First-principles data

At the HSE06 hybrid DFT level, K2SnTe5 (I4/mcm) shows a computed band-gap energy of 1.13 eV.
At the G0W0 with spin-orbit coupling level, RbTl3I4 (Pm-3m) shows a computed band-gap energy of 3.20 eV.
At the HSE06 hybrid DFT level, YGaN2 (P3m1) shows a computed band-gap energy of 2.07 eV.
According to rSCAN, Nb2W2Mo (C2/m) (biaxially strained by -2% in the (001) plane) has a computed band-gap energy of 0.00 eV.
At the PBE+D4 level, zinc-blende AlP (F-43m) (+1.5% shear strain between [001] and [110]) shows a computed band-gap energy of 1.50 eV. As measured, unstrained AlP (zincblende, F-43m) has a band gap of 2.43 eV (300 K, indirect).
At the HSE06 hybrid DFT level, BiMoSbO6 (Pca21) shows a computed band-gap energy of 2.78 eV.
At the r²SCANh level, V3F8 (C2/m) shows a computed band-gap energy of 0.58 eV.
At the r2SCAN meta-GGA level, MgNbF6 (P-1) shows a computed band-gap energy of 0.77 eV.